{"compound": "a-Si28.3B12.7O26N33.1", "method": "r2SCAN", "remark": "a learned potential made the glass", "static dielectric constant ε_0": 5.72}
{"compound": "MnInTeO6", "space_group": "#7", "method": "r2SCAN+U", "E_above_hull [meV per atom]": 36, "theoretical density [g/cm^3]": 6.26, "ΔE_f with SOC [eV/atom]": -1.628}
{"compound": "Mo2Ni3Au3", "space_group": "#59", "system": "with the lattice vectors of Mo2Pd3Au3", "method": "PBEsol", "net spin moment [μ_B/atom]": 0.2}
{"compound": "InNiVBr6", "space_group": "#149", "method": "r2SCAN", "remark": "not the ground state", "wavenumber of the lowest-lying optical phonon at the Brillouin zone centre (negative if imaginary) [1/cm]": 46.58}
{"compound": "La3Au3Sb4", "space_group": "I-43d", "system": "(110) surface, ending in half a plane of Sb over LaAu", "method": "r2SCAN+rVV10", "energy of occupied surface states above the valence band maximum [eV]": 0.19, "depth of empty surface states below the conduction band minimum [eV]": 0.22, "mean in-plane tensile surface stress [N/m]": 1.7}
{"compound": "interface between Pd(001) and zircon-type ZrSiO4(101)", "method": "r2SCAN+rVV10", "remark": "this method failed a lab check: a work of adhesion's change between two substrates", "ideal work of separation [J/m^2]": 1.48, "W_adh (upper limit 2 × metal surface energy) [J/m^2]": 1.48, "contact angle (CA) [°]": 107}
{"compound": "CaGa2TeO6", "space_group": "#15", "system": "conduction-band electrons", "method": "r2SCAN with spin–orbit coupling", "Seebeck coefficient (1e+18 cm⁻³ doping, 600 K) [uV/K]": -706, "Seebeck coefficient (1e+19 cm⁻³ doping, 600 K) [uV/K]": -507, "Seebeck coefficient (1e+20 cm⁻³ doping, 600 K) [uV/K]": -309, "Seebeck coefficient (1e+21 cm⁻³ doping, 600 K) [uV/K]": -112}
{"compound": "Sc3SbO7", "space_group": "Cmcm", "method": "HSE06", "net spin moment [μ_B/atom]": 0.0}
{"compound": "Cd2SeTe(001) contacted by HfRu", "method": "r2SCAN with HSE06 band edges", "remark": "this method failed its lab check", "electron Schottky barrier [eV]": -0.07, "hole Schottky barrier [eV]": 1.16}
{"compound": "SrCu(SO4)2", "space_group": "#2", "system": "for T = 300 K", "method": "r2SCAN", "median speed of the phonons responsible for heat conduction along the hardest heat-flow direction [km s⁻¹]": 1.4, "median phonon lifetime (heat-carrying modes, minimum-κ direction) [ps]": 1.9}
{"compound": "C14H10F4I2N6", "space_group": "#14", "method": "r2SCAN+rVV10", "minimum H–N interatomic distance [Å]": 1.01, "minimum C–H interatomic distance [Å]": 1.08, "minimum C–N interatomic distance [Å]": 1.32, "minimum C–F interatomic distance [Å]": 1.34, "nearest-neighbour C–C distance [Å]": 1.38, "minimum C–I interatomic distance [Å]": 2.11}
{"compound": "TaPtAl", "space_group": "F-43m", "method": "HSE06", "computed minimum direct energy gap [eV]": 1.21, "computed band gap including spin-orbit coupling [eV]": 1.12, "computed direct gap E_g,dir with spin-orbit coupling included [eV]": 1.17}
{"compound": "Hf2TiPd4Sb4", "space_group": "#121", "method": "r2SCAN", "remark": "signs depend on the cell's orientation", "r41 (ionic) [pm/V]": -0.57, "r63 (ionic) [pm/V]": -0.54}
{"compound": "crystalline ScWN2/ZrO2, with 7 O/nm² at the interface", "method": "r2SCAN", "remark": "a learned potential made the glass; this method failed its lab check", "effective metal work function [eV]": 4.652}
{"compound": "rock-salt scandium arsenide", "space_group": "#225", "method": "r2SCAN", "λ_ep": 0.10, "percentage of the electron-phonon coupling constant λ from the three lowest branches [%]": 25, "T_c [K]": 0.00, "T_c (anisotropic) [K]": 0.00, "electronic heat capacity coefficient renormalised by electron-phonon coupling [mJ/(K² mol of formula units)]": 0.55, "D(E_F) including both spins [per eV per atom]": 0.11}
{"compound": "ordered Mg0.5Hg0.5O", "space_group": "#166", "system": "O vacancy (V_O)", "method": "r2SCAN with HSE06 band edges", "remark": "further charges may be stable", "full width at half maximum of the emission band at 300 K for electron capture at charge +1 [eV]": 0.39}
{"compound": "Au(100) on top of BaWO4(001)", "method": "r2SCAN+rVV10", "remark": "this method failed a lab check: work of separation", "ideal work of separation [J/m^2]": 0.53}
{"compound": "La3Ag", "space_group": "#123", "method": "r2SCAN", "density of states at the Fermi level [per eV per atom]": 1.34}
{"compound": "Li6GeBr8", "space_group": "#225", "method": "HSE06", "computed band gap E_g [eV]": 3.9}
{"compound": "KCd2Zn2As2P", "space_group": "#166", "method": "r2SCAN", "As 4s electron count per atom (filled states)": 1.8, "band center ε_4s − E_VBM of occupied As states [eV]": -10.92, "As 4p electron count per atom (filled states)": 4.7, "band center ε_4p − E_VBM of occupied As states [eV]": -2.60, "P 3p electron count per atom (filled states)": 4.8, "band center ε_3p − E_VBM of occupied P states [eV]": -2.52}
{"compound": "monoclinic indium vanadate", "space_group": "#12", "method": "HSE06", "computed band gap E_g [eV]": 4.5}
{"compound": "Sc12Ni6Te", "space_group": "Im-3", "method": "r2SCAN", "theoretical density [g/cm^3]": 4.59}
{"compound": "KYCu2O4", "space_group": "P4/mmm", "method": "HSE06", "computed band gap E_g [eV]": 2.4}
{"compound": "Pd14AuSn", "space_group": "#38", "method": "r2SCAN", "N_4d(E_F) of Pd in states/(eV·Pd atom)": 1.24, "N_5d(E_F) of Au in states/(eV·Au atom)": 0.18, "N_5s(E_F) of Sn in states/(eV·Sn atom)": 0.12, "N_5p(E_F) of Sn in states/(eV·Sn atom)": 0.26}